{"compound": "NiCu3", "space_group": "C2/m, monoclinic", "method": "r²SCAN", "absorption cross section per unit volume of a small sphere in water from 400 to 700 nm [μm²/μm³]": 19, "absorption cross section per unit volume of a small sphere in water from 700 to 1350 nm [μm²/μm³]": 4.3}
{"compound": "ZnO/Mg0.0625Cd0.1875Zn0.75O heterostructure, pseudomorphic on ZnO(10−10)", "method": "HSE06+SOC", "band offset CBM(second layer) − CBM(first layer) [eV]": -0.302, "computed band gap of the first layer [eV]": 2.47, "computed band gap of the second layer [eV]": 2.18}
{"compound": "AgMg2GaTe4", "space_group": "I-42m, tetragonal", "system": "lithium substitutional on magnesium", "method": "r²SCAN+rVV10 with HSE06 band edges", "remark": "further charges may be stable", "acceptor ionization energy (-/0) [eV]": 0.34, "(-/0) thermodynamic transition level below the conduction band edge [eV]": 1.84}
{"compound": "NaPtPS4", "space_group": "I4/mcm, tetragonal", "method": "r²SCAN+SOC", "SOC-induced valence-band spin splitting [meV]": 0.00, "valence-band spin-splitting constant [eV Å]": 0.00, "magnitude of the conduction-band spin splitting [meV]": 0.00, "conduction-band spin-splitting coefficient α [eV Å]": 0.00}
{"compound": "Rb2Pb(SeO4)2", "space_group": "R-3m", "method": "r²SCAN", "remark": "has imaginary modes; without LO-TO splitting", "highest-frequency Γ mode without LO–TO splitting [cm-1]": 904}
{"compound": "CrB4", "space_group": "Immm, orthorhombic", "system": "-1.6% [100] uniaxial strain", "method": "HSE", "average DOS within approximately ±0.2 eV of the Fermi level [states/eV per atom]": 0.056, "strain-induced change in total energy [meV/atom]": 2.940, "σ (uniaxial, tension positive) [GPa]": -8.369}
{"compound": "MgCu2O3", "space_group": "Pmmn, orthorhombic", "method": "HSE", "formation energy per atom [eV/atom]": -1.16}
{"compound": "Ba3ScAs3", "space_group": "P21/c, monoclinic", "method": "r²SCAN+rVV10", "energy above the convex hull [meV/atom]": 0.0, "cohesive energy Ec [eV/atom]": 4.30, "calculated density [g/cm^3]": 4.66}
{"compound": "RbK3(SO4)2", "space_group": "P-3m1, trigonal", "method": "r²SCAN", "energy above the convex hull [meV/atom]": 49, "cohesive energy Ec [eV/atom]": 4.28, "calculated density [g/cm^3]": 2.69}
{"compound": "RbNa2BO3", "space_group": "Pmmn, orthorhombic", "method": "r²SCAN", "shear modulus [GPa]": 22.3, "Young's modulus (Y) [GPa]": 58.8, "Poisson's ratio ν": 0.32, "calculated density [g/cm^3]": 3.32, "B [GPa]": 54.1, "AU": 2.4}
{"compound": "TlBiVCl6", "space_group": "P-31c, trigonal", "method": "HSE", "magnitude of the largest V magnetic moment within atomic spheres [Bohr magnetons]": 2.51}
{"compound": "CdGeAsP", "space_group": "Cc, monoclinic", "system": "indium substitutional on cadmium", "method": "r²SCAN with HSE06 band edges", "remark": "further charges may be stable", "(0/+) thermodynamic transition level above the valence band edge [eV]": 1.02, "donor ionization energy (0/+) [eV]": 0.01}
{"compound": "Ti2MoFe4Sn", "space_group": "P4/mmm, tetragonal", "method": "r²SCAN", "computed electronic band gap [eV]": 0.00}
{"compound": "CuPN2", "space_group": "I-42d", "system": "neutral P vacancy, P-rich", "method": "r²SCAN", "defect formation energy (no ionic relaxation) [eV]": 8.80, "net magnetic moment change Δμ [Bohr magnetons]": 5}
{"compound": "MnPd15Zn4", "space_group": "P4/mmm, tetragonal", "method": "r²SCAN", "formation energy per atom [eV/atom]": -0.33}
{"compound": "NaHg2GaS4", "space_group": "I-42m, tetragonal", "system": "under biaxial strain of +2.25% in the (001) plane", "method": "MACE-MPA-0+D3(BJ) (machine-learned potential)", "remark": "doubtful: it relaxed to a cell whose proportions differ from the given one's by over 8%", "strain-induced change in total energy [meV/atom]": 2.043, "mean in-plane stress (negative in compression) [GPa]": 0.616}